Simulation summary

MoOBr4 (I4) by LDA → cell volume (12 atoms) 269.8 Å³
Sc₂Zr₃Zn₂ (R3m, no. 160) by SevenNet-l3i5 (machine-learned potential) → cell volume (hexagonal axes, Z = 3) 434.2 Å³